DFT results

With DFT-PBEsol, we obtain for a Ni substitutional on Co (Ni_{Co}) in LaCoC2 (space group Cc, No. 9) (site fraction 1/8) a substitution energy of 0.01 eV.
With DFT-r2SCAN, we obtain for Ca2Zn4Al3 (space group Cmce) an absorption of a small sphere in water (400 to 700 nm) of 15 μm²/μm³ and an absorption of a small sphere in water (700 to 1350 nm) of 3.0 μm²/μm³.